scheelite-type NdAsO<sub>4</sub> by Boltzmann equation in r2SCAN → Wigner coherence term as a fraction of the total lattice thermal conductivity at 300 K (r2SCAN, Boltzmann transport) 2.69 %, κ<sub>L</sub> anisotropy (max/min) at 300 K from the r²SCAN phonon BTE 1.38, r2SCAN BTE phonon thermal conductivity κ<sub>ph</sub> in the direction of poorest heat conduction at 300 K 6.83 W m⁻¹ K⁻¹, average phonon linewidth-to-frequency ratio at 300 K from the Boltzmann transport equation with r2SCAN 1.16 %, mean κ<sub>lat</sub> at T = 300 K obtained by solving the phonon Boltzmann equation with r2SCAN force constants 8.56 W m⁻¹ K⁻¹, direction-averaged κ<sub>L</sub> (r2SCAN, 300 K, 20 nm grains) 3.42 W m⁻¹ K⁻¹
MnAl2O4 spinel (Fd-3m) by Boltzmann equation in r2SCAN → Wigner coherence term as a fraction of the total lattice thermal conductivity at 300 K (r2SCAN, Boltzmann transport) 4.04 %, mean relative phonon linewidth at 300 K (r2SCAN) 1.1 %
La<sub>4</sub>Bi<sub>2</sub>O<sub>9</sub> (P1) by Boltzmann equation in r2SCAN → Wigner coherence term as a fraction of the total lattice thermal conductivity at 300 K (r2SCAN, Boltzmann transport) 30.13 %, κ<sub>L</sub> anisotropy (max/min) at 300 K from the r²SCAN phonon BTE 1.49, r2SCAN BTE phonon thermal conductivity κ<sub>ph</sub> in the direction of poorest heat conduction at 300 K 1.07 W m⁻¹ K⁻¹, average phonon linewidth-to-frequency ratio at 300 K from the Boltzmann transport equation with r2SCAN 5.53 %, mean κ<sub>lat</sub> at T = 300 K obtained by solving the phonon Boltzmann equation with r2SCAN force constants 1.29 W m⁻¹ K⁻¹
CsKIn<sub>2</sub>Sb<sub>8</sub> (C2) by Boltzmann equation in r2SCAN+rVV10 → Wigner coherence term as a fraction of the total lattice thermal conductivity at 300 K (r2SCAN, Boltzmann transport) 8.00 %, κ<sub>L</sub> anisotropy (max/min) at 300 K from the r²SCAN phonon BTE 4.75, r2SCAN BTE phonon thermal conductivity κ<sub>ph</sub> in the direction of poorest heat conduction at 300 K 0.26 W m⁻¹ K⁻¹, average phonon linewidth-to-frequency ratio at 300 K from the Boltzmann transport equation with r2SCAN 2.40 %, mean κ<sub>lat</sub> at T = 300 K obtained by solving the phonon Boltzmann equation with r2SCAN force constants 0.73 W m⁻¹ K⁻¹
tetragonal double perovskite Ba<sub>2</sub>YTaO<sub>6</sub> by Boltzmann equation in r2SCAN → Wigner coherence term as a fraction of the total lattice thermal conductivity at 300 K (r2SCAN, Boltzmann transport) 20.39 %, κ<sub>L</sub> anisotropy (max/min) at 300 K from the r²SCAN phonon BTE 1.05, r2SCAN BTE phonon thermal conductivity κ<sub>ph</sub> in the direction of poorest heat conduction at 300 K 2.10 W m⁻¹ K⁻¹, average phonon linewidth-to-frequency ratio at 300 K from the Boltzmann transport equation with r2SCAN 4.36 %, r2SCAN direction-averaged lattice thermal conductivity κ<sub>L</sub> at 300 K 2.13 W m⁻¹ K⁻¹
Mg<sub>2</sub>ScCr<sub>3</sub>Se<sub>8</sub> (R-3m) by Boltzmann equation in r2SCAN → Wigner coherence term as a fraction of the total lattice thermal conductivity at 300 K (r2SCAN, Boltzmann transport) 1.97 %, average phonon linewidth-to-frequency ratio at 300 K from the Boltzmann transport equation with r2SCAN 0.74 %
6H-SiC by Boltzmann equation in r2SCAN → Wigner coherence term as a fraction of the total lattice thermal conductivity at 300 K (r2SCAN, Boltzmann transport) 0.20 %, κ<sub>L</sub> anisotropy (max/min) at 300 K from the r²SCAN phonon BTE 1.57, r2SCAN BTE phonon thermal conductivity κ<sub>ph</sub> in the direction of poorest heat conduction at 300 K 267.52 W m⁻¹ K⁻¹, average phonon linewidth-to-frequency ratio at 300 K from the Boltzmann transport equation with r2SCAN 0.13 %, r2SCAN direction-averaged lattice thermal conductivity κ<sub>L</sub> at 300 K 369.8 W m⁻¹ K⁻¹ [experiment: thermal conductivity 5 W/(cm K) (6H, 300 K)]
HoHBr<sub>2</sub> (P6<sub>3</sub>/mmc) by Boltzmann equation in r2SCAN+rVV10 → Wigner coherence term as a fraction of the total lattice thermal conductivity at 300 K (r2SCAN, Boltzmann transport) 0.00 %, κ<sub>L</sub> anisotropy (max/min) at 300 K from the r²SCAN phonon BTE 13.55, minimum over directions of the lattice thermal conductivity (LTC) at 300 K using r²SCAN with a dispersion correction 1.04 W m⁻¹ K⁻¹, r2SCAN+vdW average phonon linewidth-to-frequency ratio at 300 K 0.8 %, mean κ<sub>lat</sub> at T = 300 K obtained by solving the phonon Boltzmann equation with r2SCAN force constants 9.70 W m⁻¹ K⁻¹
CdGaSbS (R3m) by Boltzmann equation in r2SCAN+rVV10 → Wigner coherence term as a fraction of the total lattice thermal conductivity at 300 K (r2SCAN, Boltzmann transport) 0.46 %, κ<sub>L</sub> anisotropy (max/min) at 300 K from the r²SCAN phonon BTE 1.19, r2SCAN BTE phonon thermal conductivity κ<sub>ph</sub> in the direction of poorest heat conduction at 300 K 10.74 W m⁻¹ K⁻¹, average phonon linewidth-to-frequency ratio at 300 K from the Boltzmann transport equation with r2SCAN 0.98 %, mean κ<sub>lat</sub> at T = 300 K obtained by solving the phonon Boltzmann equation with r2SCAN force constants 12.07 W m⁻¹ K⁻¹
ErAgTe<sub>2</sub> (P-42<sub>1</sub>m) by Boltzmann equation in r2SCAN+rVV10 → Wigner coherence term as a fraction of the total lattice thermal conductivity at 300 K (r2SCAN, Boltzmann transport) 12.00 %, ratio of the largest to the smallest principal lattice thermal conductivity at 300 K in r2SCAN with van der Waals interactions 1.05, minimum over directions of the lattice thermal conductivity (LTC) at 300 K using r²SCAN with a dispersion correction 1.20 W m⁻¹ K⁻¹, r2SCAN+vdW average phonon linewidth-to-frequency ratio at 300 K 4.8 %, mean κ<sub>lat</sub> at T = 300 K obtained by solving the phonon Boltzmann equation with r2SCAN force constants 1.24 W m⁻¹ K⁻¹
ordered Mg<sub>0.75</sub>Cd<sub>0.25</sub>Se (P-43m) by Boltzmann equation in r2SCAN+rVV10 → Wigner coherence term as a fraction of the total lattice thermal conductivity at 300 K (r2SCAN, Boltzmann transport) 2.00 %, κ<sub>L</sub> anisotropy (max/min) at 300 K from the r²SCAN phonon BTE 1.00, minimum over directions of the lattice thermal conductivity (LTC) at 300 K using r²SCAN with a dispersion correction 8.50 W m⁻¹ K⁻¹, average phonon linewidth-to-frequency ratio at 300 K from the Boltzmann transport equation with r2SCAN 0.80 %, mean κ<sub>lat</sub> at T = 300 K obtained by solving the phonon Boltzmann equation with r2SCAN force constants 8.50 W m⁻¹ K⁻¹
CuPt-ordered Ga2AsP (R3m) by Boltzmann equation in r2SCAN → Wigner coherence term as a fraction of the total lattice thermal conductivity at 300 K (r2SCAN, Boltzmann transport) 0.23 %, κ<sub>L</sub> anisotropy (max/min) at 300 K from the r²SCAN phonon BTE 1.10, r2SCAN BTE phonon thermal conductivity κ<sub>ph</sub> in the direction of poorest heat conduction at 300 K 39.32 W m⁻¹ K⁻¹, average phonon linewidth-to-frequency ratio at 300 K from the Boltzmann transport equation with r2SCAN 0.56 %, mean κ<sub>lat</sub> at T = 300 K obtained by solving the phonon Boltzmann equation with r2SCAN force constants 42.07 W m⁻¹ K⁻¹ [experiment: GaP0.5As0.5 (alloy, F-43m): thermal conductivity 0.14 W/(cm K) (polycrystal, 273 K, Te-, Se- or Si-doped, n = 2-4e18 cm-3)]
α-Bi<sub>2</sub>O<sub>3</sub> by Boltzmann equation in r2SCAN+rVV10 → Wigner coherence term as a fraction of the total lattice thermal conductivity at 300 K (r2SCAN, Boltzmann transport) 19.35 %, κ<sub>L</sub> anisotropy (max/min) at 300 K from the r²SCAN phonon BTE 1.50, r2SCAN BTE phonon thermal conductivity κ<sub>ph</sub> in the direction of poorest heat conduction at 300 K 1.70 W m⁻¹ K⁻¹, average phonon linewidth-to-frequency ratio at 300 K from the Boltzmann transport equation with r2SCAN 4.19 %, isotropically averaged lattice contribution to the thermal conductivity at 300 K (vdW-corrected r2SCAN) 2.13 W m⁻¹ K⁻¹
GeSi7 (P-43m) by Boltzmann equation in r2SCAN → Wigner coherence term as a fraction of the total lattice thermal conductivity at 300 K (r2SCAN, Boltzmann transport) 0.37 %, κ<sub>L</sub> anisotropy (max/min) at 300 K from the r²SCAN phonon BTE 1.00, r2SCAN BTE phonon thermal conductivity κ<sub>ph</sub> in the direction of poorest heat conduction at 300 K 68.61 W m⁻¹ K⁻¹, mean relative phonon linewidth at 300 K (r2SCAN) 0.3 %, r2SCAN direction-averaged lattice thermal conductivity κ<sub>L</sub> at 300 K 68.61 W m⁻¹ K⁻¹
Cu<sub>2</sub>FeSnSe<sub>4</sub> (I-42m) by Boltzmann equation in r2SCAN → Wigner coherence term as a fraction of the total lattice thermal conductivity at 300 K (r2SCAN, Boltzmann transport) 1.76 %, mean relative phonon linewidth at 300 K (r2SCAN) 2.2 %
Cu2InBSe4 (I-4) by Boltzmann equation in r2SCAN → Wigner coherence term as a fraction of the total lattice thermal conductivity at 300 K (r2SCAN, Boltzmann transport) 4.00 %, κ<sub>L</sub> anisotropy (max/min) at 300 K from the r²SCAN phonon BTE 1.02, r2SCAN BTE phonon thermal conductivity κ<sub>ph</sub> in the direction of poorest heat conduction at 300 K 3.31 W m⁻¹ K⁻¹, average phonon linewidth-to-frequency ratio at 300 K from the Boltzmann transport equation with r2SCAN 3.10 %, r2SCAN direction-averaged lattice thermal conductivity κ<sub>L</sub> at 300 K 3.37 W m⁻¹ K⁻¹
CuCd<sub>2</sub>InS<sub>4</sub> (I-42m) by Boltzmann equation in r2SCAN+rVV10 → Wigner coherence term as a fraction of the total lattice thermal conductivity at 300 K (r2SCAN, Boltzmann transport) 1.88 %, ratio of the largest to the smallest principal lattice thermal conductivity at 300 K in r2SCAN with van der Waals interactions 1.07, minimum over directions of the lattice thermal conductivity (LTC) at 300 K using r²SCAN with a dispersion correction 7.15 W m⁻¹ K⁻¹, r2SCAN+vdW average phonon linewidth-to-frequency ratio at 300 K 1.8 %, mean κ<sub>lat</sub> at T = 300 K obtained by solving the phonon Boltzmann equation with r2SCAN force constants 7.47 W m⁻¹ K⁻¹
chalcopyrite ZnSiAs<sub>2</sub> (I-42d) by Boltzmann equation in r2SCAN+rVV10 → Wigner coherence term as a fraction of the total lattice thermal conductivity at 300 K (r2SCAN, Boltzmann transport) 0.71 %, κ<sub>L</sub> anisotropy (max/min) at 300 K from the r²SCAN phonon BTE 1.12, r2SCAN BTE phonon thermal conductivity κ<sub>ph</sub> in the direction of poorest heat conduction at 300 K 21.09 W m⁻¹ K⁻¹, average phonon linewidth-to-frequency ratio at 300 K from the Boltzmann transport equation with r2SCAN 0.44 %, isotropically averaged lattice contribution to the thermal conductivity at 300 K (vdW-corrected r2SCAN) 22.75 W m⁻¹ K⁻¹ [experiment: thermal conductivity 14 W/(m K) (298 K)]
PdF2-type MgF<sub>2</sub> by Boltzmann equation in r2SCAN → Wigner coherence term as a fraction of the total lattice thermal conductivity at 300 K (r2SCAN, Boltzmann transport) 8.52 %, κ<sub>L</sub> anisotropy (max/min) at 300 K from the r²SCAN phonon BTE 1.00, r2SCAN BTE phonon thermal conductivity κ<sub>ph</sub> in the direction of poorest heat conduction at 300 K 9.76 W m⁻¹ K⁻¹, average phonon linewidth-to-frequency ratio at 300 K from the Boltzmann transport equation with r2SCAN 1.67 %, r2SCAN direction-averaged lattice thermal conductivity κ<sub>L</sub> at 300 K 9.76 W m⁻¹ K⁻¹ [experiment: MgF2 (P42/mnm): thermal conductivity 14.65 W/(m K) (polycrystal, 329 K, hot-pressed)]
sulvanite Cu3NbSe4 (P-43m) by Boltzmann equation in r2SCAN+rVV10 → Wigner coherence term as a fraction of the total lattice thermal conductivity at 300 K (r2SCAN, Boltzmann transport) 1.33 %, κ<sub>L</sub> anisotropy (max/min) at 300 K from the r²SCAN phonon BTE 1.00, minimum over directions of the lattice thermal conductivity (LTC) at 300 K using r²SCAN with a dispersion correction 6.07 W m⁻¹ K⁻¹, average phonon linewidth-to-frequency ratio at 300 K from the Boltzmann transport equation with r2SCAN 1.47 %, mean κ<sub>lat</sub> at T = 300 K obtained by solving the phonon Boltzmann equation with r2SCAN force constants 6.07 W m⁻¹ K⁻¹
ordered Mg<sub>0.2</sub>Hg<sub>0.8</sub>Te (I-4m2) by Boltzmann equation in r2SCAN → Wigner coherence term as a fraction of the total lattice thermal conductivity at 300 K (r2SCAN, Boltzmann transport) 11.50 %, mean relative phonon linewidth at 300 K (r2SCAN) 7.0 %
ordered Cd<sub>0.75</sub>Zn<sub>0.25</sub>Se (P-43m) by Boltzmann equation in r2SCAN+rVV10 → Wigner coherence term as a fraction of the total lattice thermal conductivity at 300 K (r2SCAN, Boltzmann transport) 2.62 %, κ<sub>L</sub> anisotropy (max/min) at 300 K from the r²SCAN phonon BTE 1.00, minimum over directions of the lattice thermal conductivity (LTC) at 300 K using r²SCAN with a dispersion correction 4.99 W m⁻¹ K⁻¹, average phonon linewidth-to-frequency ratio at 300 K from the Boltzmann transport equation with r2SCAN 2.53 %, mean κ<sub>lat</sub> at T = 300 K obtained by solving the phonon Boltzmann equation with r2SCAN force constants 4.99 W m⁻¹ K⁻¹
B20 RuGe by Boltzmann equation in r2SCAN → Wigner coherence term as a fraction of the total lattice thermal conductivity at 300 K (r2SCAN, Boltzmann transport) 1.71 %, κ<sub>L</sub> anisotropy (max/min) at 300 K from the r²SCAN phonon BTE 1.00, r2SCAN BTE phonon thermal conductivity κ<sub>ph</sub> in the direction of poorest heat conduction at 300 K 8.95 W m⁻¹ K⁻¹, average phonon linewidth-to-frequency ratio at 300 K from the Boltzmann transport equation with r2SCAN 0.71 %, r2SCAN direction-averaged lattice thermal conductivity κ<sub>L</sub> at 300 K 9 W m⁻¹ K⁻¹
Zn<sub>3</sub>Hf<sub>2</sub>O<sub>7</sub> (Cmc2<sub>1</sub>) by Boltzmann equation in r2SCAN → Wigner coherence term as a fraction of the total lattice thermal conductivity at 300 K (r2SCAN, Boltzmann transport) 17.26 %, κ<sub>L</sub>,max/κ<sub>L</sub>,min (r2SCAN, 300 K) 1.05, lowest directional κ<sub>L</sub> at 300 K (r2SCAN) 3.24 W m⁻¹ K⁻¹, mean relative phonon linewidth at 300 K (r2SCAN) 3.0 %, mean κ<sub>lat</sub> at T = 300 K obtained by solving the phonon Boltzmann equation with r2SCAN force constants 3.35 W m⁻¹ K⁻¹